| Compound | Symmetry | Functional | Result |
|---|---|---|---|
| K₂VSbS₅ | P2₁/m | r2SCAN+rVV10 | cell volume V (18 atoms) 496.1 Å³ |
| Sc₂W | I4/mmm | PBEsol | cell volume (Z = 2) 122.5 Å³ |
| GaRuO₄ | P2/c | r2SCAN | unit cell volume 122.0 Å³; number of formula units Z 2 |
| GeSi₃ | P4̄m2 | r2SCAN | conventional cell volume 82.73 Å³; number of formula units Z 1 |